Calculated properties

| formula | symmetry | functional | result |
|---|---|---|---|
| SrAg2Ga2 | I4/mmm | r2SCAN | ε2^inter(0.5 eV) 40; ε2^inter(0.75 eV) 34; ε2^inter(1 eV) 16; ε2^inter(1.25 eV) 16; ε2^inter(1.5 eV) 22; ε2^inter(2 eV) 12 |
| Zn4CrV | No. 216 | r2SCAN | ε2^inter(3 eV) 28; ε2^inter(5 eV) 7.2 |
| Sn2RhTi6 | No. 189 | r2SCAN | ε2^inter(3 eV) 17; ε2^inter(5 eV) 9.9 |
| TaYN2 | No. 194 | r2SCAN | ε2^inter(0.5 eV) 0.00; ε2^inter(0.75 eV) 0.66; ε2^inter(1 eV) 2.1; ε2^inter(1.25 eV) 8.3; ε2^inter(1.5 eV) 17; ε2^inter(2 eV) 19 |
| RuIrZn | I4mm | r2SCAN | ε2^inter(3 eV) 28; ε2^inter(5 eV) 7.0 |
| KPt2Pb2 | C2/m | r2SCAN | ε2^inter(0.5 eV) 48; ε2^inter(0.75 eV) 43; ε2^inter(1 eV) 30; ε2^inter(1.25 eV) 21; ε2^inter(1.5 eV) 19; ε2^inter(2 eV) 15 |
| ZnPdIrTi | No. 119 | r2SCAN | ε2^inter(0.5 eV) 24; ε2^inter(0.75 eV) 28; ε2^inter(1 eV) 24; ε2^inter(1.25 eV) 23; ε2^inter(1.5 eV) 24; ε2^inter(2 eV) 25 |
| ZnRu2La6 | No. 12 | r2SCAN | ε2^inter(3 eV) 13; ε2^inter(5 eV) 6.8 |
| AlCuSc2 | No. 225 | r2SCAN | ε2^inter(3 eV) 11; ε2^inter(5 eV) 8.9 |
| TiZrLa | No. 129 | r2SCAN | ε2^inter(3 eV) 12; ε2^inter(5 eV) 5.5 |
| BaCaAg10 | Pmmm | r2SCAN | ε2^inter(0.5 eV) 78; ε2^inter(0.75 eV) 32; ε2^inter(1 eV) 22; ε2^inter(1.25 eV) 17; ε2^inter(1.5 eV) 14; ε2^inter(2 eV) 6.4 |
| Sn4Pd6Ca | No. 187 | r2SCAN | ε2^inter(0.5 eV) 77; ε2^inter(0.75 eV) 65; ε2^inter(1 eV) 46; ε2^inter(1.25 eV) 30; ε2^inter(1.5 eV) 17; ε2^inter(2 eV) 18 |
| Sn2AlZr6 | No. 189 | r2SCAN | ε2^inter(0.5 eV) 40; ε2^inter(0.75 eV) 24; ε2^inter(1 eV) 20; ε2^inter(1.25 eV) 33; ε2^inter(1.5 eV) 34; ε2^inter(2 eV) 15 |
| Ga3PtBa4 | No. 25 | r2SCAN | ε2^inter(3 eV) 7.4; ε2^inter(5 eV) 4.6 |
| SnPd2P | No. 62 | r2SCAN | ε2^inter(3 eV) 11; ε2^inter(5 eV) 7.2 |
| TiV2Si6 | C222 | r2SCAN | ε2^inter(3 eV) 15; ε2^inter(5 eV) 25 |